Calculated properties

Formula & Space group & Functional & Result \\
\hline
rock-salt EuO & - & r²SCAN & g(EF) 0.47 per eV per atom \\
K6WP4 (potassium tungsten phosphide) & P6_3mc, No. 186 & r2SCAN+rVV10 & me* (∥ ab) 2.4 m0; me* along c 3.0 m0 \\